triclinic MgNa4SiGeSe6 (space group P1) by HSE06 -> Na4MgSi2Se6–Na4MgGe2Se6 mixing energy (C2 endmembers as reference) -1.314 meV atom⁻¹